Simulation summary

Zn5Ga12O2N14 (space group Pnnm) by DFT-r2SCAN -> cell volume V (66 atoms) 782.1 Å³, volume per atom 11.85 Å³
Ca4Zr3PbO12 (space group Im-3m) by DFT-r2SCAN -> unit cell volume 563.1 Å³, number of formula units Z 2, volume per atom 14.08 Å³
LiLaPt2Al2 (space group P-3m1) by PET-MAD-S 1.6 (machine-learned potential) -> volume of the conventional unit cell (Z = 1) 112.7 Å³
MnSiO3 (manganese(II) metasilicate) (space group R-3) by r2SCAN+U -> unit cell volume (hexagonal axes) 285.3 Å³, number of atoms in the cell 30
YFe4B (space group P6/mmm) by DFT-r2SCAN -> cell volume V (Z = 2) 157.4 Å³
TiCuAl2 (space group Imm2) by PET-OMat-S (machine-learned potential) -> unit cell volume (Z = 2) 121.1 Å³
K2CrCl4F2 (space group C2/m) by r2SCAN+U -> unit cell volume 415.6 Å³, number of formula units Z 2
lithium azide (LiN3) (space group C2/m) by DFT-r2SCAN -> unit cell volume 87.92 Å³, number of atoms in the cell 8
Au2Bi (space group Fd-3m) by r2SCAN+rVV10 -> unit cell volume 508.1 Å³, number of atoms in the cell 24
HgCd2 (space group I4/mmm) by DFT-r2SCAN -> unit cell volume 136.9 Å³, number of atoms in the cell 6
GeZr2O6 (space group Immm) by DFT (LDA) -> unit cell volume (18 atoms) 181.8 Å³
MgCdTe2 (space group I-42d) by DFT-PBE -> unit-cell volume 565.1 Å³, number of formula units Z 4
Sr3B2S6 (space group C2/c) by DFT-r2SCAN -> cell volume V 1031 Å³, number of atoms in the cell 44
MgZn3Cl8 (space group Immm) by DFT-r2SCAN -> unit-cell volume (24 atoms) 509.1 Å³
Sr2ZnSb2 (space group Cmc21) by DFT-HSE06 -> unit cell volume (Z = 4) 649.0 Å³, volume per atom 32.45 Å³
NaNbSe2 (space group P63/mmc) by PET-MAD-S 1.6 (machine-learned potential) -> cell volume V 163.6 Å³, number of formula units Z 2
LaMnSbO (space group P4/nmm) by DFT-r2SCAN -> unit cell volume (Z = 2) 173.4 Å³
CaCuGe (space group P-6m2) by DFT-r2SCAN -> unit-cell volume (3 atoms) 59.85 Å³, volume per atom 19.95 Å³
SnSiGe2 (space group C2/m) by PET-OMAD-S (machine-learned potential) -> unit cell volume (16 atoms) 394.6 Å³, volume per atom 24.66 Å³
Sc2GeN (space group P63/mmc) by DFT-r2SCAN -> unit cell volume (Z = 2) 122.6 Å³
TlGa4AlP6 (space group P3m1) by GFN1-xTB (tight binding) -> unit cell volume 284.0 Å³, number of atoms in the cell 12
InAl3As4 (space group Amm2) by vdW-DF-cx -> cell volume (16 atoms) 389.4 Å³
TaNi2 (space group Fd-3m) by EAM (force field) -> volume of the conventional unit cell 303.4 Å³, number of atoms in the cell 24, volume per atom 12.64 Å³
SrZrSb2 (space group R-3m) by mBEEF -> unit cell volume (hexagonal axes) 362.4 Å³, number of formula units Z 3